* CaIr [P63/mmc]: r2SCAN meta-GGA energy above the convex hull 17 meV/atom, cohesive energy (E<sub>coh</sub>) 5.05 eV/atom, total DOS at the Fermi energy 0.26 per eV per atom, Sommerfeld constant without mass enhancement 1.24 mJ/(mol K²), density 7.96 g/cc, formation energy with SOC -0.413 eV/atom
* Pt<sub>2</sub>GeSi [P2<sub>1</sub>/m]: r2SCAN meta-GGA energy above the convex hull 9 meV/atom, cohesive energy (E<sub>coh</sub>) 5.56 eV/atom, total DOS at the Fermi energy 0.23 per eV per atom, Sommerfeld constant without mass enhancement 2.16 mJ/(mol K²), density 12.92 g/cc, formation energy with SOC -0.555 eV/atom
* MnFe6 [C2/m]: PBEsol+DMFT (remark: not the ground state) Sommerfeld parameter γ 52.948 mJ/(mol K²)
* Mn<sub>3</sub>Tl<sub>2</sub>O<sub>8</sub> [C2/m]: r2SCAN+U energy above the convex hull 54 meV/atom, total DOS at the Fermi energy 0.10 per eV per atom, Sommerfeld constant without mass enhancement 3.0 mJ/(mol K²), density 7.41 g/cc, formation energy with SOC -1.499 eV/atom
* Ru<sub>2</sub>AgRbO<sub>8</sub> [C2/m]: r2SCAN meta-GGA energy above the convex hull 25 meV/atom, cohesive energy (E<sub>coh</sub>) 4.17 eV/atom, total DOS at the Fermi energy 0.30 per eV per atom, Sommerfeld constant without mass enhancement 8.4 mJ/(mol K²), density 4.20 g/cc
* Ga<sub>5</sub>InZn [P4/mmm]: r2SCAN meta-GGA energy above the convex hull 109 meV/atom, cohesive energy (E<sub>coh</sub>) 2.47 eV/atom, total DOS at the Fermi energy 0.34 per eV per atom, Sommerfeld constant without mass enhancement 5.67 mJ/(mol K²), density 6.48 g/cc
* La2Al3Ge [P-6m2]: r2SCAN meta-GGA energy above the convex hull 21 meV/atom, cohesive energy (E<sub>coh</sub>) 4.40 eV/atom, total DOS at the Fermi energy 0.42 per eV per atom, Sommerfeld constant without mass enhancement 5.88 mJ/(mol K²), density 4.84 g/cc
* AlGa<sub>2</sub>Te<sub>3</sub> [C2/m]: first-order quasi-harmonic phonons in HSE06+D3 (with r2SCAN's k-mesh correction) (remark: relaxed again to an a axis 10% shorter than its try's) mean linear thermal expansivity α<sub>V</sub>/3 at room temperature from HSE06 9.0 ×10⁻⁶ K⁻¹, Grüneisen γ (300 K, HSE06) 0.52, specific heat at constant pressure at room temperature calculated with HSE06 141.0 J/(mol K), HSE06 thermal pressure coefficient at room temperature 0.70 MPa/K
* Au<sub>3</sub>CuMg<sub>2</sub> [Cmmm]: r2SCAN meta-GGA energy above the convex hull 19 meV/atom, cohesive energy (E<sub>coh</sub>) 3.36 eV/atom, total DOS at the Fermi energy 0.27 per eV per atom, Sommerfeld constant without mass enhancement 3.84 mJ/(mol K²), density 11.88 g/cc, formation energy with SOC -0.432 eV/atom
* In<sub>3</sub>Pd<sub>2</sub>RhMg<sub>3</sub> [P-62m]: r2SCAN meta-GGA energy above the convex hull 35 meV/atom, cohesive energy (E<sub>coh</sub>) 3.39 eV/atom, total DOS at the Fermi energy 0.37 per eV per atom, Sommerfeld constant without mass enhancement 7.92 mJ/(mol K²), density 7.32 g/cc
* InPt<sub>4</sub>Ba<sub>2</sub>As<sub>3</sub> [P-4m2]: r2SCAN meta-GGA energy above the convex hull 136 meV/atom, cohesive energy (E<sub>coh</sub>) 4.58 eV/atom, total DOS at the Fermi energy 0.58 per eV per atom, Sommerfeld constant without mass enhancement 13.7 mJ/(mol K²), density 10.64 g/cc, formation energy with SOC -0.775 eV/atom
* AgPd<sub>6</sub>Mo [P4/mmm]: r2SCAN meta-GGA energy above the convex hull 8 meV/atom, cohesive energy (E<sub>coh</sub>) 4.22 eV/atom, total DOS at the Fermi energy 0.55 per eV per atom, Sommerfeld constant without mass enhancement 10.40 mJ/(mol K²), density 11.55 g/cc
* InNiMg<sub>4</sub> [C2/c]: r2SCAN meta-GGA energy above the convex hull 14 meV/atom, cohesive energy (E<sub>coh</sub>) 2.43 eV/atom, total DOS at the Fermi energy 0.39 per eV per atom, Sommerfeld constant without mass enhancement 5.52 mJ/(mol K²), density 3.68 g/cc
* PdCu<sub>2</sub>Ge [Fmmm]: r2SCAN meta-GGA energy above the convex hull 86 meV/atom, cohesive energy (E<sub>coh</sub>) 4.07 eV/atom, total DOS at the Fermi energy 0.34 per eV per atom, Sommerfeld constant without mass enhancement 3.20 mJ/(mol K²), density 9.57 g/cc
* W<sub>56</sub>N<sub>39</sub>Pd<sub>5</sub> glass: r2SCAN meta-GGA (remark: a learned potential made the glass) phonon contribution to the entropy at room temperature 3.15 k_B per atom, vibrational zero-point energy 55.5 meV/atom
* Au<sub>2</sub>Mg<sub>13</sub> [P-1]: r2SCAN meta-GGA energy above the convex hull 54 meV/atom, cohesive energy (E<sub>coh</sub>) 2.12 eV/atom, total DOS at the Fermi energy 0.35 per eV per atom, Sommerfeld constant without mass enhancement 12.4 mJ/(mol K²), density 3.61 g/cc, formation energy with SOC -0.187 eV/atom